DFT results

Formula & Symmetry & Method & Calculated E$_g$ [eV] \\
\hline
cubic CuMg$_3$O$_4$ & Pm$\bar{3}$m & HSE06 & 0.87 \\